{"compound": "sodium hafnium telluride (NaHf3Te6)", "space_group": "P-3m1", "method": "optB86b-vdW", "crystal density [g/cm³]": 7.61, "energy relative to the most stable decomposition products [meV atom⁻¹]": 0, "electronic density of states at the Fermi level N(EF) [per eV per atom]": 0.34}
{"compound": "dysprosium lead boride (Dy3PbB)", "space_group": "Pm-3m", "method": "PBEsol", "crystal density [g/cm³]": 9.58, "energy relative to the most stable decomposition products [meV atom⁻¹]": 83, "electronic density of states at the Fermi level N(EF) [per eV per atom]": 0.28}
{"compound": "W3O5", "space_group": "P-1", "method": "r2SCAN", "crystal density [g/cm³]": 10.82, "energy relative to the most stable decomposition products [meV atom⁻¹]": 103, "cohesive energy (E_coh) [eV/atom]": 6.63}
{"compound": "Ta9Mo2Tc9", "space_group": "Pmmm", "method": "r2SCAN", "crystal density [g/cm³]": 14.09, "energy relative to the most stable decomposition products [meV atom⁻¹]": 19, "cohesive energy (E_coh) [eV/atom]": 7.46, "electronic density of states at the Fermi level N(EF) [per eV per atom]": 0.24}
{"compound": "dinickel nitride (Ni2N)", "space_group": "P4/mmm", "method": "r2SCAN", "crystal density [g/cm³]": 7.79, "energy relative to the most stable decomposition products [meV atom⁻¹]": 95, "cohesive energy (E_coh) [eV/atom]": 4.61, "electronic density of states at the Fermi level N(EF) [per eV per atom]": 0.66}
{"compound": "La2ThFe3Co10Ni2", "space_group": "C2", "method": "r2SCAN", "crystal density [g/cm³]": 8.70, "energy relative to the most stable decomposition products [meV atom⁻¹]": 148, "cohesive energy (E_coh) [eV/atom]": 4.70, "electronic density of states at the Fermi level N(EF) [per eV per atom]": 0.73}
{"compound": "barium tetrafluoroborate (Ba(BF4)2)", "space_group": "C2/m", "method": "rev-vdW-DF2", "crystal density [g/cm³]": 3.68, "energy relative to the most stable decomposition products [meV atom⁻¹]": -75}
{"compound": "Ag2MgGeO4", "space_group": "P2/m", "method": "r2SCAN", "crystal density [g/cm³]": 6.55, "energy relative to the most stable decomposition products [meV atom⁻¹]": -18, "cohesive energy (E_coh) [eV/atom]": 4.38}
{"compound": "non-crystalline germanium-arsenic-tellurium (36 at.% Ge, 26 at.% As and 38 at.% Te)", "method": "r²SCAN+rVV10", "remark": "a learned potential made the glass", "mass per unit volume [g/cm³]": 5.316, "tensile modulus [GPa]": 30.810, "mean coordination number": 2.970, "bond length (mean) [Å]": 2.587, "ΔEf [eV/atom]": 0.074}
{"compound": "rhodium telluride (Rh2Te)", "space_group": "Fm-3m", "method": "r2SCAN", "crystal density [g/cm³]": 10.22, "energy relative to the most stable decomposition products [meV atom⁻¹]": 43, "cohesive energy (E_coh) [eV/atom]": 4.59, "electronic density of states at the Fermi level N(EF) [per eV per atom]": 0.79}
{"compound": "intermetallic Ni6CuAu", "space_group": "P2/m", "system": "superlattice, 1/1 stacking", "method": "PBEsol", "crystal density [g/cm³]": 11.12, "mean NN distance [Å]": 2.458, "lattice parameter a [Å]": 4.357, "b-axis lattice constant [Å]": 2.567, "cell length c [Å]": 8.325, "angle between the a and c axes of the conventional cell [degrees]": 100.9}
{"compound": "non-crystalline Si-Al-Sr-Ti-O (cation ratio Si:Al:Sr:Ti = 50:18:18:14)", "method": "r²SCAN+rVV10", "remark": "a learned potential made the glass", "mass per unit volume [g/cm³]": 3.054, "tensile modulus [GPa]": 72.683, "average cation CN": 4.749, "bond length (mean) [Å]": 1.966, "ΔEf [eV/atom]": -3.148}
{"compound": "non-crystalline Zr-Mg-O (cation ratio Zr:Mg = 69:31)", "method": "r²SCAN+rVV10", "remark": "a learned potential made the glass", "volumetric mass density [g/cm³]": 4.97}
{"compound": "YSi3", "space_group": "I4/mmm", "method": "revTPSS", "crystal density [g/cm³]": 4.18, "electronic density of states at the Fermi level N(EF) [per eV per atom]": 0.35}
{"compound": "LuBiSe2", "space_group": "R-3m", "method": "r²SCAN+rVV10", "crystal density [g/cm³]": 7.69, "energy relative to the most stable decomposition products [meV atom⁻¹]": 138, "cohesive energy (E_coh) [eV/atom]": 4.40, "electronic density of states at the Fermi level N(EF) [per eV per atom]": 0.16}
{"compound": "ordered Mo2.5W0.5Pt", "space_group": "C2/m", "method": "r2SCAN", "crystal density [g/cm³]": 14.04, "mean NN distance [Å]": 2.670, "lattice parameter a [Å]": 5.369, "b-axis lattice constant [Å]": 8.387, "cell length c [Å]": 5.587, "angle between the a and c axes of the conventional cell [degrees]": 97.90}
{"compound": "LiY2TlO", "space_group": "P4/mmm", "method": "r2SCAN", "crystal density [g/cm³]": 6.93, "energy relative to the most stable decomposition products [meV atom⁻¹]": -18, "cohesive energy (E_coh) [eV/atom]": 4.51, "electronic density of states at the Fermi level N(EF) [per eV per atom]": 0.20}
{"compound": "CaIn2As", "space_group": "P4/mmm", "method": "r2SCAN", "crystal density [g/cm³]": 5.786, "mean NN distance [Å]": 3.072, "lattice parameter a [Å]": 4.344, "cell length c [Å]": 5.240, "average As-site bond length (12 nearest neighbors) [Å]": 3.293}
{"compound": "LaMnS3", "space_group": "Pnma", "method": "r2SCAN", "crystal density [g/cm³]": 4.74}
{"compound": "amorphous tungsten-zirconium-boron (60 at.% W, 24 at.% Zr and 16 at.% B)", "method": "r2SCAN", "remark": "a learned potential made the glass", "mass per unit volume [g/cm³]": 13.624, "mean coordination number": 12.187, "bond length (mean) [Å]": 2.866, "ΔEf [eV/atom]": 0.146}
{"compound": "SrAl3B", "space_group": "Amm2", "method": "r2SCAN", "crystal density [g/cm³]": 3.05, "energy relative to the most stable decomposition products [meV atom⁻¹]": 34, "cohesive energy (E_coh) [eV/atom]": 4.04, "electronic density of states at the Fermi level N(EF) [per eV per atom]": 0.25}
{"compound": "niobium vanadium oxide (Nb5V4O12)", "space_group": "Pm", "method": "r²SCAN+U", "crystal density [g/cm³]": 5.89, "energy relative to the most stable decomposition products [meV atom⁻¹]": 151, "electronic density of states at the Fermi level N(EF) [per eV per atom]": 0.06}
{"compound": "Pt11GeS24", "space_group": "R-3", "method": "rev-vdW-DF2", "crystal density [g/cm³]": 7.44, "energy relative to the most stable decomposition products [meV atom⁻¹]": 1}
{"compound": "copper magnesium indium sulfide (CuMg2InS4)", "space_group": "I-42m", "method": "r2SCAN", "crystal density [g/cm³]": 3.36, "energy relative to the most stable decomposition products [meV atom⁻¹]": 28, "cohesive energy (E_coh) [eV/atom]": 3.82}
{"compound": "Ta2ReS3Se3", "space_group": "Cm", "method": "r²SCAN+D3(BJ)", "crystal density [g/cm³]": 8.123, "mean NN distance [Å]": 2.463, "lattice parameter a [Å]": 12.76, "b-axis lattice constant [Å]": 3.316, "cell length c [Å]": 9.965, "angle between the a and c axes of the conventional cell [degrees]": 121.3}
{"compound": "cubic spinel cobalt ferrite", "method": "r²SCAN+U", "crystal density [g/cm³]": 5.16, "energy relative to the most stable decomposition products [meV atom⁻¹]": 11, "measured": "density 5.29 g/cm³ (inverse spinel, 298 K, X-ray density)"}
{"compound": "non-crystalline Zr-Sc-Sr-O (cation ratio Zr:Sc:Sr = 57:35:8)", "method": "r²SCAN+rVV10", "remark": "a learned potential made the glass", "volumetric mass density [g/cm³]": 4.86}
{"compound": "intermetallic SrNiSn2", "space_group": "Cmcm", "method": "r²SCAN+rVV10", "crystal density [g/cm³]": 6.64, "energy relative to the most stable decomposition products [meV atom⁻¹]": -9, "cohesive energy (E_coh) [eV/atom]": 3.99, "electronic density of states at the Fermi level N(EF) [per eV per atom]": 0.47}
{"compound": "Pt5InP", "space_group": "P4/mmm", "method": "r²SCAN+rVV10", "crystal density [g/cm³]": 17.02, "energy relative to the most stable decomposition products [meV atom⁻¹]": -26, "cohesive energy (E_coh) [eV/atom]": 5.72, "electronic density of states at the Fermi level N(EF) [per eV per atom]": 0.17}
{"compound": "Ta3W3Re2C5N3", "space_group": "Pmm2", "method": "r2SCAN", "crystal density [g/cm³]": 15.61, "energy relative to the most stable decomposition products [meV atom⁻¹]": 77, "cohesive energy (E_coh) [eV/atom]": 7.72, "electronic density of states at the Fermi level N(EF) [per eV per atom]": 0.21}
{"compound": "Mn3O5(OH)", "space_group": "Pnma", "method": "r2SCAN", "crystal density [g/cm³]": 4.64, "energy relative to the most stable decomposition products [meV atom⁻¹]": 9, "cohesive energy (E_coh) [eV/atom]": 4.79}
{"compound": "indium tantalum selenide (InTaSe3)", "space_group": "Pnma", "method": "r2SCAN", "crystal density [g/cm³]": 6.67, "energy relative to the most stable decomposition products [meV atom⁻¹]": 116, "cohesive energy (E_coh) [eV/atom]": 4.31}